DFT-r2SCAN run on orthorhombic Ca₆Au₂Ga (Fmmm, #69) finished: plasma energy ħω_p = 2.98 eV, root-mean-square Fermi velocity = 4.43 ×10⁵ m/s, product of resistivity and mean free path = 26.9 ×10⁻¹⁶ Ω m², minimum plasma frequency = 2.22 eV, largest intraband plasma frequency = 3.96 eV, ρλ product along the best axis = 17.1 ×10⁻¹⁶ Ω m²
r²SCAN+rVV10 run on monoclinic Rb₂(SH)I (P2₁/m, #11) finished: electron effective mass for density of states calculations = 0.36 mₑ, conduction-band effective DOS at 300 K = 5.5e+18 cm⁻³, E_CB2 − E_CB1 = 0.58 eV, effective mass of holes = 5.2 mₑ, valence-band density-of-states effective mass = 4.1 mₑ, VB effective density of states at 300 K = 2.1e+20 cm⁻³
r²SCAN + spin-orbit coupling run on tetragonal Rh₂UO₆ (P4₂/mnm, #136), n-type carriers (remark: The undoped crystal's own electrons and holes change the coefficient by 10 μV/K or more up to 10¹⁸ per cm³ at 300 K, up to 10²⁰ at 600 K and up to 10²¹ at 900 K, and the second set's often at heavier doping and lower temperature too. Those values, of which some even have their sign reversed, hang on the gap, and on giving electrons and holes the same relaxation time. r2SCAN usually makes a gap too narrow. HSE06 gives these bands a gap of 1.96 eV; The electrons are so heavy that they may hop rather than move in bands, which the calculation assumes) finished: thermopower at 300 K for a doping level of 1e+18 cm⁻³ = -758 uV/K, thermopower at 300 K for a doping level of 1e+19 cm⁻³ = -601 uV/K, thermopower at 300 K for a doping level of 1e+20 cm⁻³ = -403 uV/K, thermopower at 300 K for a doping level of 1e+21 cm⁻³ = -202 uV/K
r²SCAN+rVV10 run on orthorhombic Mo₂C(010)/hexagonal Mg(101̄0) interface finished: ideal work of separation = 3.08 J m-2, shortest distance across the interface = 2.10 Å
r²SCAN+rVV10 run on KNa2BiI6 (C2) finished: volume = 40.2 Å³/atom
r²SCAN+rVV10 run on triclinic CsLi₂OsCl₈ (P1̄, #2) finished: m_h* (2° from b) = 5.6 mₑ, effective mass of holes at an angle of 20° to [101̄] = 47 mₑ
DFT-HSE06 run on tetragonal Ga₂TeSe₂ (I4₁md, #109), Seᵢ defect finished: (0/1+) CTL above the VBM = 0.21 eV, (0/1+) CTL below the CBM = 2.31 eV, (2−/0) CTL above the VBM = 2.24 eV, (2−/0) CTL below the CBM = 0.29 eV
r²SCAN with HSE06 band edges run on orthorhombic yttrium tungstate, V(O) defect, Wyckoff 8d, x = 0.24, y = 0.18, z = 0.48 finished: unpaired-spin count for q = +2 = 0.00, unpaired-spin count for q = 0 = 0.00, unpaired-spin count for q = -1 = 1